Within PW91, wurtzite boron nitride is found to have a unit cell volume of 24.02 Å³ and a number of formula units Z of 2.

ordered Si0.5Sn0.5 (Cm, #8) was studied in MACE-MPA-0 (machine-learned potential), where its unit cell volume equals 435.5 Å³, its number of atoms in the cell equals 16 and its volume per atom equals 27.22 Å³.

Within DFT-PBEsol, zinc telluride (F-43m, #216) is found to have a unit cell volume of 223.2 Å³, a number of formula units Z of 4 and a volume per atom of 27.90 Å³.

Within PET-OMat-S (machine-learned potential), indium(III) nitride (P63/mmc, #194) is found to have a unit cell volume of 53.88 Å³ and a number of atoms in the cell of 4.

Within DFT-r2SCAN, CoMn5N2 (Cmmm, #65) is found to have a unit cell volume of 185.0 Å³ and a number of atoms in the cell of 16.

Within DFT-r2SCAN, Cu2Mn2Pd7 (Imm2, #44) is found to have a unit cell volume (Z = 2) of 322.1 Å³ and a volume per atom of 14.64 Å³.

IrO6Sr3 (R-3, #148) was studied in DFT-r2SCAN, where its unit cell volume (hexagonal axes) equals 955.2 Å³, its number of formula units Z equals 6 and its volume per atom equals 15.92 Å³.

Within DFT-r2SCAN, Ba2Ag2Bi2Se3S3 (Pm) is found to have a unit cell volume of 333.9 Å³ and a number of formula units Z of 1.

Within PET-OMat-S (machine-learned potential), Ta2Hf2MoP5 (P-6m2) is found to have a unit cell volume of 164.4 Å³, a number of atoms in the cell of 10 and a volume per atom of 16.44 Å³.

HNa3O (P21/m, #11) was studied in DFT-r2SCAN, where its unit cell volume (10 atoms) equals 142.1 Å³ and its volume per atom equals 14.21 Å³.

Ge2TaTi2 (P4/mbm, #127) was studied in DFT-r2SCAN, where its unit cell volume equals 160.1 Å³ and its number of atoms in the cell equals 10.

ordered MgMnS1.5Te0.5 (Pm, #6) was studied in DFT-r2SCAN, where its unit cell volume equals 173.4 Å³, its number of atoms in the cell equals 8 and its volume per atom equals 21.68 Å³.